Simulation summary

* Ba4MgTe5 (I4/mmm): DFT-HSE06 atomic volume 40.8 Å^3/atom
* Nb2Pd9Al (P4/mmm): DFT-r2SCAN atomic volume 15.0 Å^3/atom
* YCuHf2N4 (Cmcm): DFT-r2SCAN atomic volume 12.0 Å^3/atom
* Ga3Te4 (P-43m): r2SCAN+rVV10 atomic volume 31.0 Å^3/atom
* NiZnAs (Pnma): DFT-r2SCAN atomic volume 14.5 Å^3/atom
* La2Ni4P3 (I-4m2): DFT-r2SCAN atomic volume 16.3 Å^3/atom
* Sc4CoAg (F-43m): DFT-r2SCAN atomic volume 19.8 Å^3/atom
* VPt2Al4 (R-3m), +1% strain applied along the [1-100] axis: SevenNet-l3i5 (machine-learned potential) (remark: not the ground state) atomic volume 15.5 Å^3/atom
* ScAm(BO3)2 (R-3): DFT-r2SCAN atomic volume 11.5 Å^3/atom
* CaPb2S3 (I4/mmm): PET-OMAD-S (machine-learned potential) atomic volume 24.8 Å^3/atom
* HfMoSe2Te2 (P3m1): r2SCAN+rVV10 atomic volume 25.3 Å^3/atom
* Sr2HfZrO6 (Pm): DFT-PBEsol atomic volume 18.2 Å^3/atom